According to PET-OMAD-S (machine-learned potential), AlCuRuNb (F-43m) has a lowest optical phonon frequency at Γ (imaginary shown as negative) of 115.2 cm^-1, an isotropically averaged linear thermal expansion coefficient (TEC) at 300 K of 12.07 ppm/°C, a mean Gruneisen parameter ⟨γ⟩ (300 K) of 2.391, an isobaric heat capacity at 300 K of 95.64 J/(mol K) and a standard entropy at 298.15 K of 136.48 J/(mol K).

At the r²SCAN+rVV10 level, Si2Se (Cmcm) shows a hull distance of 53 meV atom⁻¹, a cohesive energy of the solid of 4.31 eV per atom, a total DOS at the Fermi energy of 0.013 per eV per atom, a band-structure Sommerfeld coefficient γ_band of 0.09 mJ/(mol K²) and a theoretical density of 3.27 g/cc.

According to r²SCAN, Al3GaPd4La2 (P-4m2) has a hull distance of 15 meV atom⁻¹, a cohesive energy of the solid of 4.67 eV per atom, a total DOS at the Fermi energy of 0.68 per eV per atom, a band-structure Sommerfeld coefficient γ_band of 16.0 mJ/(mol K²) and a theoretical density of 7.20 g/cc.

At the r²SCAN, quasi-harmonic to first order, at constant pressure, with the electrons' part, if any level, PaLuO4 (I41/amd) shows a r2SCAN isobaric heat capacity at 300 K of 122.4 J/(mol K).

According to r²SCAN, NiTa2Si2 (C2/m) has a hull distance of 34 meV atom⁻¹, a cohesive energy of the solid of 6.64 eV per atom, a total DOS at the Fermi energy of 0.14 per eV per atom, a band-structure Sommerfeld coefficient γ_band of 1.60 mJ/(mol K²), a theoretical density of 11.33 g/cc and a SOC-corrected formation energy of -0.666 eV per atom.

According to r²SCAN, orthorhombic LaTiO3 (Pnma) has a hull distance of 0.0 meV atom⁻¹, a cohesive energy of the solid of 6.95 eV per atom, a total DOS at the Fermi energy of 0.09 per eV per atom, a band-structure Sommerfeld coefficient γ_band of 1.10 mJ/(mol K²) and a theoretical density of 6.27 g/cc.

According to r²SCAN, Ni7Ba3B2 (R-3m) has a hull distance of 144 meV atom⁻¹, a cohesive energy of the solid of 4.29 eV per atom, a total DOS at the Fermi energy of 0.39 per eV per atom, a band-structure Sommerfeld coefficient γ_band of 11.2 mJ/(mol K²) and a theoretical density of 7.48 g/cc.

According to PBEsol+DMFT, WVSiC3 (P3m1) has a linear specific heat coefficient γ of 6.942 mJ/(mol K²).

At the r²SCAN level, CaNi2Ge (P63/mmc) shows a hull distance of 1 meV atom⁻¹, a cohesive energy of the solid of 4.27 eV per atom, a total DOS at the Fermi energy of 0.54 per eV per atom, a band-structure Sommerfeld coefficient γ_band of 5.12 mJ/(mol K²) and a theoretical density of 5.49 g/cc.

According to r²SCAN, CuCNSe (R3m) has a standard entropy at 298.15 K of 118.76 J/(mol K).

According to GGA-PBEsol, Cu2SrSi2 (Fmmm) has an isotropically averaged linear thermal expansion coefficient (TEC) at 300 K of 13.14 ppm/°C, a mean Gruneisen parameter ⟨γ⟩ (300 K) of 1.634, an isobaric heat capacity at 300 K of 118.25 J/(mol K) and a standard entropy at 298.15 K of 152.35 J/(mol K).

According to PBEsol+DMFT, TiFe2In (Fm-3m) has a linear specific heat coefficient γ of 26.408 mJ/(mol K²).